| Formula | Symmetry | Functional | Remark | Result |
|---|---|---|---|---|
| Ba2MgIn3 | Cm, no. 8 | N12 | - | volume of the conventional unit cell (Z = 2) 382.0 Å³ |
| rock-salt rubidium chloride | Fm-3m, no. 225 | DFT-PBEsol | - | volume of the unit cell (Z = 4) 280.1 Å³ |
| CdZn4Se4Te | Cm | MACE-MPA-0 (machine-learned potential) | - | unit cell volume 521.4 Å³; number of formula units Z 2; volume per atom 26.07 Å³ |
| Ni2In-type MnCoGe | - | HSE03 | - | cell volume V 80.08 Å³; number of formula units Z 2; volume per atom 13.35 Å³ |
| ZrNb2Si3Ge3 | C2, no. 5 | SOGGA11 | - | volume of the conventional unit cell (Z = 2) 297.4 Å³; volume per atom 16.52 Å³ |
| CsKC8N6 | Cm, no. 8 | DFT-r2SCAN | doubtful: two programs disagree under PBEsol | volume of the conventional unit cell 655.3 Å³; number of atoms in the cell 32 |
| ZrFe4SiGe | Cmmm, no. 65 | DFT-PBEsol | - | conventional cell volume 352.5 Å³; number of formula units Z 4 |
| IrGe | Pnma, no. 62 | DFT (LDA) | - | cell volume 120.9 Å³; number of atoms in the cell 8 |
| OsGaAl | I4mm, no. 107 | DFT-PBEsol | - | unit cell volume 82.89 Å³; number of formula units Z 2; volume per atom 13.81 Å³ |
| Hf2Pt3 | I4/mmm, no. 139 | DFT-r2SCAN | - | unit cell volume (10 atoms) 176.1 Å³ |
| Rh5Cu3 | Cmmm, no. 65 | DFT-PBEsol | - | cell volume 205.8 Å³; number of formula units Z 2 |
| Pd2SeS2Cl | C2/m, no. 12 | r2SCAN+rVV10 | - | unit cell volume 485.3 Å³; number of formula units Z 4 |
| Ni6Ag2SnPb11 | Pm | DFT-r2SCAN | - | volume of the conventional unit cell (20 atoms) 447.1 Å³; volume per atom 22.36 Å³ |
| B5P2AsSb2 | C2 | DFT-PBEsol | - | unit cell volume (Z = 2) 283.4 Å³ |
| TlBi2Te4 | R-3m, no. 166 | r2SCAN+rVV10 | - | unit cell volume (hexagonal axes, Z = 3) 712.3 Å³ |
| NdB2C | Pbam | DFT-r2SCAN | - | cell volume V 188.6 Å³; number of formula units Z 4 |